Task: estimate the TM result for SrPd$_2$CdAl in I-4m2.
Answer: mean atomic volume 21.2 Å^3/atom